Simulation summary

compound & symmetry & system & functional & remark & mean lattice thermal conductivity at 300 K by the Boltzmann equation in r2SCAN+U [W/(m K)] & lattice thermal conductivity in r2SCAN+U at 300 K in the worst direction [W/(m K)] & ratio of the lattice thermal conductivity in r2SCAN+U at 300 K in the best direction to that in the worst \\
\hline
Fe$_2$Al$_2$As$_2$O$_9$ & No. 55 & temperature: 300 & Boltzmann equation in r2SCAN+U & without scattering by spins & 9.16 & 6.01 & 2 \\